Calculated properties

SevenNet-l3i5 (machine-learned potential) predicts that GeSiS4 (I-4) has a unit-cell volume (12 atoms) of 291.9 Å³.

PBEsol gives WMnB (P4/mbm) a unit-cell volume (12 atoms) of 125.5 Å³.

r2SCAN gives cubic SnBaO3 (Pm-3m) a unit-cell volume (Z = 1) of 70.50 Å³.

PBEsol predicts that Ti5TaC3 (P31m) has a unit-cell volume of 116.5 Å³ and a number of atoms in the cell of 9.

PBEsol gives SrCaTi4O8 (Amm2) a unit-cell volume of 302.6 Å³, a number of formula units Z of 2 and a volume per atom of 10.81 Å³.

HSE12s predicts that VMoC (I-42d) has a unit-cell volume (Z = 8) of 276.5 Å³.

PBE+D3(BJ) predicts that GaIn3PAs3 (Pmm2) has a unit-cell volume of 210.1 Å³, a number of formula units Z of 1 and a volume per atom of 26.26 Å³.

PBE predicts that Ti2PbBaO6 (Amm2) has a unit-cell volume of 266.0 Å³ and a number of formula units Z of 2.

BEEF-vdW predicts that TaMoSe4 (P-6m2) has a unit-cell volume (6 atoms) of 139.2 Å³.

r2SCAN gives AlNiCoTi (F-43m) a unit-cell volume (16 atoms) of 200.8 Å³.

r2SCAN predicts that Ni3Co3Mg2C2 (P-4m2) has a unit-cell volume (10 atoms) of 106.1 Å³ and a volume per atom of 10.61 Å³.

r2SCAN predicts that Pd4Ca2Ge3Sb (P-4m2) has a unit-cell volume of 197.9 Å³ and a number of atoms in the cell of 10.

LAK gives TiMo2B4 (Immm) a unit-cell volume of 136.3 Å³ and a number of formula units Z of 2.

r2SCAN predicts that HgSe (R3m) has a unit-cell volume (hexagonal axes, 24 atoms) of 713.2 Å³.

r2SCAN gives Nb3TaC2 (Pmn2_1) a unit-cell volume of 167.9 Å³ and a number of formula units Z of 2.

r2SCAN predicts that Ag3NbTe2S2 (Cmm2) has a unit-cell volume (Z = 2) of 480.0 Å³ and a volume per atom of 30.00 Å³.

PBEsol gives AuLi2AsSe4 (P-42m) a unit-cell volume (8 atoms) of 190.1 Å³ and a volume per atom of 23.76 Å³.

r2SCAN gives La3TiO4Cl5 (Pnma) a unit-cell volume of 1011 Å³, a number of formula units Z of 4 and a volume per atom of 19.45 Å³.

PET-OMat-S (machine-learned potential) predicts that Ruddlesden–Popper Ti3Sr4O10 has a unit-cell volume of 440.7 Å³ and a number of atoms in the cell of 34.

HSE06+D3 predicts that Zn2TeSe (R3m) has a unit-cell volume (hexagonal axes) of 297.8 Å³ and a number of formula units Z of 3.

r2SCAN gives Na5NpO4 (C2/m) a unit-cell volume (Z = 2) of 338.4 Å³.

SevenNet-l3i5 (machine-learned potential) gives AlNi4La (Cmmm) a unit-cell volume (12 atoms) of 179.1 Å³.

r2SCAN predicts that W6Ni6C (Fd-3m) has a unit-cell volume of 1273 Å³ and a number of atoms in the cell of 104.

r2SCAN predicts that RhCaO3 (P6_322) has a unit-cell volume of 133.7 Å³ and a number of formula units Z of 2.

SevenNet-0+D3(BJ) (machine-learned potential) gives monoclinic InSe a unit-cell volume of 204.0 Å³ and a number of atoms in the cell of 8.

r2SCAN gives Mn2C (I4/mcm) a unit-cell volume (Z = 4) of 113.7 Å³.

BEEF-vdW gives K3BAsP (Cc) a unit-cell volume (24 atoms) of 755.1 Å³ and a volume per atom of 31.46 Å³.

PET-OMat-S (machine-learned potential) gives Cu2SnSb (P-6m2) a unit-cell volume of 77.95 Å³, a number of atoms in the cell of 4 and a volume per atom of 19.49 Å³.

r2SCAN gives In3B2As5 (Imm2) a unit-cell volume (Z = 2) of 433.3 Å³ and a volume per atom of 21.67 Å³.

SevenNet-0+D3(BJ) (machine-learned potential) gives cubic double perovskite TaAlSr2O6 a unit-cell volume of 476.6 Å³ and a number of formula units Z of 4.

rev-vdW-DF2 predicts that OsB2 (P6_3/mmc) has a unit-cell volume of 54.54 Å³ and a number of formula units Z of 2.

r²SCAN+D3(BJ) predicts that α-AgF2 (Pbca) has a unit-cell volume (Z = 4) of 163.3 Å³ and a volume per atom of 13.61 Å³.